When Ag2WO4 in Pnnm is calculated with DFT (r2SCAN), the unit cell volume (Z = 8) is 758.2 Å³.
When Cu2ZnSnS4 in Pmn21 is calculated with PET-OMat-S (machine-learned potential), the cell volume V is 325.6 Å³, the number of atoms in the cell is 16 and the volume per atom is 20.35 Å³.
When Ta₄GeSn₃ in P4̄3m is calculated with PET-OMat-S (machine-learned potential), the cell volume V is 237.0 Å³ and the number of formula units Z is 1.
We ran HISS on Cu₂TaScCa in I4̄m2 (remark: doubtful: it relaxed to a cell whose proportions differ from the given one's by over 8%) and found that its unit cell volume (10 atoms) is 210.0 Å³.
When WNbCP in Pmma is calculated with PET-MAD-S 1.6 (machine-learned potential), the volume of the conventional unit cell is 106.2 Å³ and the number of formula units Z is 2.
We ran DFT (r2SCAN) on HoSr₂SbO₆ in P2₁/c and found that its volume of the unit cell (Z = 2) is 279.2 Å³ and its volume per atom is 13.96 Å³.
We ran r2SCAN+rVV10 on CrAuSe₂ in R3m and found that its unit cell volume (hexagonal axes) is 247.3 Å³, its number of atoms in the cell is 12 and its volume per atom is 20.60 Å³.
We ran MEAM (force field) on Al₂Ni₅Co in I4/mmm and found that its conventional cell volume (16 atoms) is 183.0 Å³ and its volume per atom is 11.44 Å³.